Computed values

- BaCd4Ge2 in Cmmm: r2SCAN, with independent particles film's extinction coefficient k at 193 nm 1.68, film's refractive index n at 193 nm 0.52
- chalcopyrite magnesium germanium diarsenide, germanium-site antimony (SbGe): DD-RSH-CAM transition level above valence band (+1/0) 1.49 eV, transition level below conduction band (+1/0) 0.24 eV
- Sr2Au4In3Ga in P-4m2: r2SCAN width of hyperbolic range 0.00 eV, mean interband ε2 from 800 to 2500 nm 41
- Ti4Mn4Al in R-3, double counting: fixed, bands: r2scan, kelvin: 600: r2SCAN+DMFT at 600 K with a fixed double counting magnetic ions' share of the states at the poorer edge of the gap by DMFT, taken as 0 if there is no gap or a wide band sets it 0.00 %